r2SCAN predicts that Pd3CuAs [P21/m] has a perceptual lightness L* of 80, a color coordinate a* of 0.00, a CIELAB b* of 3 and a C* value in CIELAB color space of 3.
r2SCAN gives MgTi4S8 [C2/m] a perceptual lightness L* of 63, a color coordinate a* of 3, a CIELAB b* of 16 and a C* value in CIELAB color space of 17.
r2SCAN gives SrNiCuAl5 [Imm2] a perceptual lightness L* of 81, a color coordinate a* of -3, a CIELAB b* of -1 and a C* value in CIELAB color space of 3.
r2SCAN gives NbO2 [P-1] a perceptual lightness L* of 58, a color coordinate a* of -6, a CIELAB b* of 14 and a C* value in CIELAB color space of 15.
r2SCAN predicts that YCu4Si3 [P4/mmm] has a perceptual lightness L* of 70, a color coordinate a* of 7, a CIELAB b* of 4 and a C* value in CIELAB color space of 8.
r2SCAN gives YPd3In2 [P-3m1] a perceptual lightness L* of 75, a color coordinate a* of 3, a CIELAB b* of 16 and a C* value in CIELAB color space of 17.
r2SCAN gives ScZr12Zn3 [P4/mmm] a perceptual lightness L* of 81, a color coordinate a* of 3, a CIELAB b* of 2 and a C* value in CIELAB color space of 3.
r2SCAN predicts that Mg3WRh4 [I4/mmm] has a perceptual lightness L* of 78, a color coordinate a* of 0.00, a CIELAB b* of 2 and a C* value in CIELAB color space of 2.